NiPtY₂ (P4/mmm, tetragonal); r2SCAN+rVV10; mean atomic volume 20 Å3/atom
CrCa₃N₃ (Cmcm, orthorhombic), at 300 K; r2SCAN; median mean free path Λ of thermal energy carriers 39 nm; median velocity of the phonons responsible for heat conduction 3.7 km s⁻¹; median lifetime of heat-carrying phonons 8.5 ps
GeBiSbTe₄ (C2/m, monoclinic); r2SCAN+rVV10; average electron effective mass 0.11 mₑ
ZnLi₂Si (F4̄3m, cubic); r2SCAN; average electron effective mass 0.43 mₑ
InAg₂La₂ (Cmmm, orthorhombic); r2SCAN; free-carrier plasma energy without interband screening 3.52 eV; minimum unscreened plasma energy over polarizations 3.08 eV; ħω of the lowest plasmon 10.69 eV; −Re(ε)/Im(ε) at a wavelength of 633 nm 0.28; solar absorptance at zero transmittance 39 %; daylight transmittance of a 10 nm film 29 %
AgLaC (C2/m, monoclinic); r2SCAN; computed energy gap 0.0 eV
Ni₁₀NbCa (Pmmm, orthorhombic); r2SCAN; magnitude of e²qQ/h at the Nb site 90.9 MHz; highest nuclear quadrupole resonance frequency of niobium 15.1 MHz
LaSnSbO6 (P312); r2SCAN; nearest-neighbour Sb–O distance 1.99 angstrom; nearest-neighbour Sn–O distance 2.07 angstrom; nearest-neighbour La–O distance 2.47 angstrom
(2 3 1)-oriented Ir₄Fe surface (I4/m, tetragonal); r2SCAN; E_vac − E_F 5.0 eV
monolayer WS2 on TaSe2; r2SCAN+rVV10; energy per unit area to separate the interface into unrelaxed slabs 0.304 J/m²; interfacial separation d_int 3.381 angstrom; contact work function 5.623 eV; vacuum level shift on adding the 2D layer -0.125 eV
RhBa₄SbO₈ (Cmmm, orthorhombic); r2SCAN; Froehlich coupling parameter of the electron polaron 2.65; conduction-band polaron binding energy 146 meV; electron polaron effective mass 2.1 mₑ; hole–LO-phonon Fröhlich coupling α_h 4.02; h⁺ polaron binding energy 227 meV; hole effective mass including the polaron correction 7.2 mₑ
monoclinic GeP (C2/m, monoclinic), carbon replacing phosphorus, site 4i at 0.34 0 0.32; r2SCAN+rVV10 with HSE06 band edges; zero-phonon line for electron capture in charge state 0 0.80 eV; E_rel (e⁻ capture at q = 0) 0.17 eV; avg. phonon energy (e⁻ capture at q = 0) 31 meV; lower-bound Huang-Rhys factor for capture of an electron by the defect with charge 0 5.7; classical electron capture barrier for charge state 0 0.57 eV; vertical emission energy for radiative electron capture by the 0 state 0.63 eV
a-Se-As-Te (16 at.% As and 6 at.% Te, balance Se); r2SCAN+rVV10 (remark: a learned potential made the glass); volumetric mass density 4.42 g/cm^3
Al₄FeMn₃ (P4/mmm, tetragonal); r2SCAN; heat of formation -0.3 eV/atom
C₁₀H₁₇N₃O₅S (P2₁, monoclinic); HSE06; computed direct band gap 3.35 eV; computed band-gap energy (incl. SOC) 3.35 eV
Ga₂Rh₄CoMn (P4/mmm, tetragonal); r2SCAN; computed energy gap 0.0 eV
Sn₂ZnCdCu₄S₈ (P4̄2m, tetragonal), self-trapped hole polaron; r2SCAN (remark: no self-trapped carrier was found); trapping energy 0.00 eV
Pd3Se8 (R-3); r2SCAN; mean Bader effective charge Q_B of Pd 0.24 e; mean Bader effective charge Q_B of Se -0.09 e
TiIn₂CaO₆ (R3, rhombohedral); r2SCAN; frequency ω of the strongest infrared-active mode 415 cm⁻¹; maximum IR mode intensity 2971 km/mol; total infrared intensity 9949 km/mol; maximum polar LO phonon wavenumber 675 cm⁻¹
CrHgTlF₆ (P312, trigonal); r2SCAN+U; absolute value of the spin moment μ_S at the Cr site (SOC included) 2.41 Bohr magnetons
AgBa₄F₁₀ (R3̄m, rhombohedral); PBEsol+U; high-frequency relative permittivity 3.09; ionic dielectric constant ε_ion 10.2; refractive index n 1.76; optical birefringence 0.172; sub-bandgap reflectance 0.075; clamped-ion polarisability 26.5 Å³ per formula unit
MgZnGa2 (Cmcm); r2SCAN; electronic density of states at the Fermi level N(E_F) 0.27 per eV per atom
MnRhSb (F-43m); AM05; density of states within about 0.4 eV of the Fermi energy 0.665 states/eV per atom; spin polarisation of the electronic states near the Fermi level 11.76 %; maximum atom-resolved spin moment 3.535 Bohr magnetons
In₂TiMg (P4/mmm, tetragonal); r2SCAN+rVV10, from the optical spectrum; Drude plasma frequency 2.99 eV